Sn<sub>4</sub>AlPt<sub>3</sub>La<sub>2</sub> in P-4m2, tetragonal; DFT (r2SCAN); La 5d orbital occupancy per atom: 2.1; occupied La 5d band centre relative to E<sub>F</sub>: -2.48 eV; La 4f orbital occupancy per atom: 0.2; occupied La 4f band centre relative to E<sub>F</sub>: -1.71 eV; Pt 5d orbital occupancy per atom: 9.0; occupied Pt 5d band centre relative to E<sub>F</sub>: -3.64 eV
Al<sub>2</sub>VTi<sub>3</sub>N<sub>2</sub> in P3m1, trigonal, spin-orbit: if heavy; DFT (r2SCAN); ρ<sub>ph</sub>(300 K) along the best-conducting direction (r2SCAN, SOC-corrected where applicable): 24.16 uOhm cm; resistivity anisotropy ρ<sub>max</sub>/ρ<sub>min</sub> (r2SCAN, with any spin-orbit correction): 3.55; electrical resistivity due to phonon scattering at 77 K in the Ziman approximation, using r2SCAN with any correction for spin-orbit interaction: 1.87 uOhm cm; temperature coefficient of the phonon-limited resistivity at 300 K (r2SCAN, with any spin-orbit correction): 0.453 % per K; r2SCAN Drude scattering time τ of electrons at 300 K, including any SOC correction: 13.8 fs; unscreened free-carrier plasma energy (r2SCAN meta-GGA, any SOC correction included): 3.34 eV